Calculated properties

crystal & space group & theory & result \\
\hline
NbNiCuAl & P63mc & DFT (LDA) & volume of the unit cell (Z = 2) 106.3 Å³; volume per atom 13.29 Å³ \\
Hg$_{2}$STe & I-42d & DFT-PBEsol & unit cell volume 473.4 Å³; number of formula units Z 4; volume per atom 29.58 Å³ \\
ThGeS & I4/mmm & DFT-PBE & unit-cell volume (Z = 4) 270.1 Å³; volume per atom 22.51 Å³ \\
CdZnTe2 & P-4m2 & DFT-PBE & cell volume (4 atoms) 131.2 Å³ \\
NbPt$_{2}$Ge$_{3}$ & Pm & PET-OMat-S (machine-learned potential) & unit cell volume 104.6 Å³; number of atoms in the cell 6; volume per atom 17.44 Å³ \\
CsRbI$_{2}$ & P4/mmm & DFT-r2SCAN & unit cell volume (4 atoms) 185.0 Å³ \\
B3 aluminum antimonide & - & PET-MAD-S 1.6 (machine-learned potential) & unit cell volume (8 atoms) 236.5 Å³ \\
zinc-blende boron phosphide & - & DFT-r2SCAN & unit-cell volume 93.08 Å³; number of formula units Z 4 \\
L10 MnGa & P4/mmm & DFT-PBE & cell volume 26.83 Å³; number of formula units Z 1; volume per atom 13.41 Å³ \\
TaNb$_{3}$Mo$_{2}$ & P-3m1 & DFT-PBEsol & unit-cell volume (6 atoms) 99.83 Å³; volume per atom 16.64 Å³ \\
LaBiO$_{3}$ & R-3 & DFT-PBEsol & unit cell volume (hexagonal axes, Z = 6) 504.1 Å³ \\
Zr$_{3}$TiN$_{4}$H$_{4}$ & I4mm & DFT-PBEsol & unit cell volume 261.9 Å³; number of atoms in the cell 24 \\
BaHg$_{2}$ & Imma & PET-MAD-S 1.6 (machine-learned potential) & conventional cell volume (Z = 4) 377.8 Å³; volume per atom 31.48 Å³ \\
Re$_{3}$Fe$_{7}$Ni$_{2}$Pd$_{2}$ & P4mm & DFT-PBEsol & unit cell volume 170.8 Å³; number of atoms in the cell 14; volume per atom 12.20 Å³ \\
InGa$_{2}$BN$_{4}$ & Pm & MACE-MPA-0 (machine-learned potential) & unit-cell volume 87.89 Å³; number of atoms in the cell 8 \\
Ge2SiC & R3m & GAM & conventional cell volume (hexagonal axes, Z = 3) 206.1 Å³; volume per atom 17.17 Å³ \\
FeVO$_{3}$ & P2$_{1}$/c & r²SCAN+U & unit cell volume (Z = 4) 196.6 Å³ \\
MnNi & Cmmm & MEAM (force field) & unit cell volume 140.3 Å³; number of formula units Z 6 \\
CaScCuS$_{3}$ & Cmcm & MACE-MPA-0 (machine-learned potential) & volume of the unit cell (24 atoms) 458.1 Å³; volume per atom 19.09 Å³ \\
SrDyRh$_{2}$ & Fm-3m & DFT-PBE & unit cell volume (16 atoms) 343.4 Å³ \\
In6SbAs5 & Cm & PET-MAD-S 1.6 (machine-learned potential) & volume of the conventional unit cell 717.1 Å³; number of atoms in the cell 24 \\
Sn$_{3}$S$_{2}$Se$_{4}$ & P-3m1 & PBE+D3(BJ) & unit cell volume 220.8 Å³; number of atoms in the cell 9; volume per atom 24.53 Å³ \\
Ir$_{2}$PtNi & Pmmm & DFT-r2SCAN & cell volume 54.82 Å³; number of atoms in the cell 4 \\
orthorhombic molybdenum digermanide & - & DFT-PBE & unit cell volume (Z = 4) 192.0 Å³ \\
NbAl$_{2}$ & P6$_{4}$22 & r²SCAN+SOC & unit cell volume (Z = 3) 151.2 Å³ \\
LiNiAu6 & Pmmm & DFT-r2SCAN & volume of the unit cell (16 atoms) 258.1 Å³ \\
In4Al2P3As3 & P3m1 & DFT-r2SCAN & unit cell volume (12 atoms) 302.3 Å³ \\
Pb2SeTe & Pmm2 & DFT-r2SCAN & volume of the conventional unit cell 131.0 Å³; number of formula units Z 1; volume per atom 32.76 Å³ \\
Sc$_{5}$CN$_{4}$ & I4/m & MACE-MPA-0 (machine-learned potential) & volume of the unit cell 237.7 Å³; number of formula units Z 2 \\
HfMoSi & F-43m & PET-OMat-S (machine-learned potential) & volume of the unit cell (12 atoms) 235.0 Å³; volume per atom 19.58 Å³ \\
Ba$_{2}$AlTiTe$_{5}$ & Cmc2$_{1}$ & r²SCAN+rVV10 & unit cell volume 1211 Å³; number of atoms in the cell 36 \\
AlBP$_{2}$ & C2/m & DFT (LDA) & cell volume V 242.9 Å³; number of formula units Z 4 \\